DFT results

HfRh/InAs (100) contact
functional: r2SCAN with HSE06 band edges
remark: this method failed its lab check
Schottky barrier to the conduction band: -0.42 eV
Schottky barrier to the valence band: 0.67 eV

Ir₂P (110) on a RuSi (110) substrate
functional: r2SCAN+rVV10 with HSE06 band edges
remark: this method failed a lab check: a barrier's change between two metals on one substrate
Schottky barrier to the conduction band: 0.45 eV
Schottky barrier to the valence band: 0.25 eV

Ir (111)/Pb-terminated PbTiO₃ (100)
functional: r2SCAN+rVV10 with HSE06 band edges
Schottky barrier to the conduction band: 1.36 eV

FeNi (001) on a Ba₂HfS₄ (001) substrate
functional: r2SCAN+rVV10 with HSE06 band edges
remark: this method failed a lab check: a barrier's change between two metals on one substrate
Schottky barrier to the conduction band: -0.854 eV
Schottky barrier to the valence band: 2.48 eV

Pm-3m LaCd(111) on P-6m2 InSe(0001)
functional: r2SCAN+rVV10 with HSE06 band edges
remark: this method failed a lab check: a barrier's change between two metals on one substrate
Schottky barrier to the conduction band: 1.07 eV
Schottky barrier to the valence band: 0.0270 eV

MoSi₂ (101) on a La₂Hf₂O₇ (110) substrate, fit 2
functional: r2SCAN+rVV10 with HSE06 band edges
remark: this method failed a lab check: a barrier's change between two metals on one substrate
Schottky barrier to the conduction band: 2.41 eV
Schottky barrier to the valence band: 3.50 eV

monolayer phosphorene on Rh(111)
functional: r2SCAN+rVV10 with HSE06 band edges
remark: the sheet didn't stay whole; this method failed a lab check: a barrier's change between two contacts, against spectra
Schottky barrier to the conduction band: 0.534 eV
Schottky barrier to the valence band: 0.983 eV

Cr₃C (010) on an InSe (0001) (P6₃/mmc) substrate
functional: r2SCAN+rVV10 with HSE06 band edges
remark: this method failed a lab check: a barrier's change between two metals on one substrate
Schottky barrier to the conduction band: 0.49 eV
Schottky barrier to the valence band: 0.63 eV

MgAg on InP(110)
functional: r2SCAN with HSE06 band edges
remark: this method failed its lab check
Schottky barrier to the conduction band: 0.20 eV
Schottky barrier to the valence band: 1.14 eV

TiAl₃ (112) on a ferroelectric orthorhombic HfO₂ (210) substrate
functional: r2SCAN+rVV10 with HSE06 band edges
remark: this method failed a lab check: a barrier's change between two metals on one substrate
Schottky barrier to the conduction band: 1.98 eV
Schottky barrier to the valence band: 4.06 eV

YSi/Si (111) contact, with segregated W
functional: r2SCAN with HSE06 band edges
remark: this method failed its lab check
Schottky barrier to the conduction band: 0.38 eV
Schottky barrier to the valence band: 0.74 eV

Pt (111)/HfS₂ monolayer junction
functional: r2SCAN+rVV10 with HSE06 band edges
remark: the sheet didn't stay whole; this method failed a lab check: a barrier's change between two contacts, against spectra
Schottky barrier to the conduction band: 0.911 eV
Schottky barrier to the valence band: 1.14 eV

GdSi/GaN (101̄0) contact
functional: r2SCAN with HSE06 band edges
remark: this method failed its lab check; 4f levels left out
Schottky barrier to the conduction band: 0.81 eV
Schottky barrier to the valence band: 2.34 eV

monolayer SnSe on Pd(110)
functional: r2SCAN+rVV10 with HSE06 band edges
remark: the sheet didn't stay whole; this method failed a lab check: a barrier's change between two contacts, against spectra
Schottky barrier to the conduction band: 0.828 eV
Schottky barrier to the valence band: 0.717 eV

Ho/InAlP₂ (001) contact
functional: r2SCAN with HSE06 band edges
remark: this method failed a lab check: a barrier's change between two contacts on one III–V crystal; this method failed a lab check: a barrier's change between two nitrides or other such compounds on Si or Ge; 4f levels left out
Schottky barrier to the conduction band: 0.490 eV
Schottky barrier to the valence band: 1.74 eV

Pbcn W2C(010) on Pm-3m Ca3PN(110)
functional: r2SCAN+rVV10 with HSE06 band edges
remark: this method failed a lab check: a barrier's change between two metals on one substrate
Schottky barrier to the conduction band: 0.290 eV
Schottky barrier to the valence band: 1.33 eV

Ir (111)/α-cristobalite-structured SiO₂ (001)
functional: r2SCAN+rVV10 with HSE06 band edges
Schottky barrier to the conduction band: 3.98 eV

Cu (100) on a TbN (100) substrate
functional: r2SCAN+rVV10 with HSE06 band edges
remark: this method failed a lab check: a barrier's change between two metals on one substrate; 4f levels left out
Schottky barrier to the conduction band: -0.240 eV
Schottky barrier to the valence band: 0.969 eV

HfMo₂/Si (111) contact
functional: r2SCAN with HSE06 band edges
remark: this method failed its lab check
Schottky barrier to the conduction band: 0.34 eV
Schottky barrier to the valence band: 0.78 eV

Pd₃Pb/AlP (110) contact
functional: r2SCAN with HSE06 band edges
remark: this method failed its lab check
Schottky barrier to the conduction band: 0.83 eV
Schottky barrier to the valence band: 1.42 eV

Er₃Si₅/Si (100) contact, with segregated Hf
functional: r2SCAN with HSE06 band edges
remark: this method failed its lab check; 4f levels left out
Schottky barrier to the conduction band: 0.17 eV
Schottky barrier to the valence band: 0.95 eV

Sn substituting for Si at the C54-TiSi₂(311)/Si(111) interface, 1.3×10¹⁴ per cm²
functional: r2SCAN
remark: an idealized interface; this method failed its lab check
n-type Schottky barrier ΦBn: 0.25 eV
p-type Schottky barrier height: 0.53 eV

YSn₃/3C-SiC (100) contact
functional: r2SCAN with HSE06 band edges
remark: this method failed its lab check
Schottky barrier to the conduction band: 0.45 eV
Schottky barrier to the valence band: 1.77 eV

Cd/InP (100) contact
functional: r2SCAN with HSE06 band edges
remark: this method failed a lab check: a barrier's change between two contacts on one III–V crystal; this method failed a lab check: a barrier's change between two nitrides or other such compounds on Si or Ge
Schottky barrier to the conduction band: 0.703 eV
Schottky barrier to the valence band: 0.633 eV